Computed values

tetragonal Ir5Ru3 (P4/mmm); r2SCAN+rVV10 (remark: doubtful); density of states N(E) averaged over approximately E_F ± 0.2 eV: 0.850 states/eV per atom
tetragonal Ti5VCo4 (P4/mmm); r²SCAN; max. atomic moment: 1.42 μ_B; magnetic polarization J: 0.11 T; magnitude of the spin polarization at the Fermi level: 48 %
tetragonal CaAgMgF6 (P42nm); r2SCAN and HSE06 (remark: has imaginary modes); electronic contribution to the dielectric constant: 2.34; optical refractive index: 1.53; birefringence magnitude: 0.025; below-gap reflectance: 0.044; electronic contribution to the polarizability: 9.04 Å³ per formula unit; maximum polar-mode LO frequency ω_LO: 556 cm-1
trigonal Cu5Co7 (P3m1); HSE06 (remark: doubtful: it includes the strain energy of another functional's geometry); formation energy from the elements: 0.1 eV per atom
Ti4MoC5 (R-3m); r²SCAN; formation energy from the elements: -0.8 eV per atom
orthorhombic NiMoO4 (Cmcm); r2SCAN+U; vibrational contribution to the free energy at 50 K: 72 meV atom⁻¹; vibrational contribution to the free energy at 100 K: 71 meV atom⁻¹; vibrational contribution to the free energy at 200 K: 62 meV atom⁻¹; vibrational contribution to the free energy at 298 K: 45 meV atom⁻¹; vibrational contribution to the free energy at 600 K: -40 meV atom⁻¹; vibrational contribution to the free energy at 1000 K: -207 meV atom⁻¹
Pt9ZnSn2 (P4/mmm); r²SCAN; C11: 312 GPa; C12: 182 GPa; C13: 185 GPa; C33: 306 GPa; C44: 82.9 GPa; C66: 82.3 GPa
rhombohedral K3Ac3PuSe8 (R-3m); r2SCAN+rVV10; net magnetization: 0.0 μB per atom
orthorhombic NbMnNiIr (Pmmm); r2SCAN + spin-orbit coupling; Ir orbital magnetic moment (spin quantization axis along c): 0.028 μ_B
orthorhombic Sc6Zn5Sn(100) surface (Cmmm), Sc6Zn5Sn-terminated, with Sc6Zn5Sn beneath; r²SCAN; change in distance of the outermost Zn atoms from the slab midplane on relaxation: -0.11 Å; change in distance of the outermost Sn atoms from the slab midplane on relaxation: 0.39 Å
tetragonal In2TeSe2 (I41md), free carriers (electrons); HSE06 + spin-orbit coupling; Seebeck coefficient at 300 K and a carrier concentration of 1e+18 cm⁻³: -288 μV K⁻¹; Seebeck coefficient at 300 K and a carrier concentration of 1e+19 cm⁻³: -117 μV K⁻¹; Seebeck coefficient at 300 K and a carrier concentration of 1e+20 cm⁻³: -31 μV K⁻¹
CsH2PO2 (Pnma); r²SCAN; average electron effective mass: 1.40 m_0
rhombohedral BaC2O2N2 (R-3c); r²SCAN; electronic contribution to the dielectric constant: 3.04; ionic permittivity: 4.93; optical refractive index: 1.74; birefringence magnitude: 0.297; below-gap reflectance: 0.073; electronic contribution to the polarizability: 9.53 Å³ per formula unit
C7H9ClN4O4S (P-1); r2SCAN+rVV10; hole effective mass at 16° from the b axis: 14 m_0; m_h* at 19° from [10−1]: 16 m_0; m_h* at 13° from [101]: 44 m_0
monoclinic C16H19NO4 (P21); r2SCAN+rVV10; average partial charge on carbon by Bader partitioning: 0.22 e; average partial charge on hydrogen by Bader partitioning: 0.07 e; average partial charge on oxygen by Bader partitioning: -1.08 e; average partial charge on nitrogen by Bader partitioning: -0.64 e
monoclinic C6H7N3O3 (P21/c), -0.8% biaxial strain in the (001) plane; N12; calculated band gap: 3.1 eV